Computed values

Calculations on Al2FeZr6 (space group P-62m, no. 189) with PBEsol yield a unit-cell volume (9 atoms) of 175.5 Å³.
With PET-OMat-S (machine-learned potential), we obtain for Sc5IrIn4 (space group P4/mmm) a unit-cell volume of 214.3 Å³ and a number of atoms in the cell of 10.
Calculations on As4BeCdGe2 (space group I-4, no. 82) with PET-OMat-S (machine-learned potential) yield a unit-cell volume of 371.7 Å³ and a number of atoms in the cell of 16.
With HSE06, we obtain for chromium dioxide (CrO2) (space group Pa-3, no. 205) a unit-cell volume of 106.2 Å³, a number of formula units Z of 4 and a volume per atom of 8.850 Å³.
With PBEsol, we obtain for Ca4Mg4Si3Ge (space group I4mm) a unit-cell volume of 550.0 Å³ and a number of formula units Z of 2.
Calculations on chrome carbide (Cr3C2) (space group Cmcm, no. 63) with r²SCAN yield a unit-cell volume of 183.0 Å³ and a number of atoms in the cell of 20.
With MACE-MPA-0+D3(BJ) (machine-learned potential), we obtain for urea (CH4N2O) (space group P-421m, no. 113) a unit-cell volume of 150.1 Å³ and a number of formula units Z of 2.
With r²SCAN, we obtain for AlOSc3 (space group Cmmm, no. 65) a unit-cell volume of 339.2 Å³ and a number of formula units Z of 4.